Simulation summary

| Formula | Space group | Method | Hole mass (harmonic mean over directions) [m_e] |
|---|---|---|---|
| Mg4NbPN6 | No. 8 | r²SCAN | 1.647 |
| BaTi2O5 | No. 59 | AM05+U | 2.085 |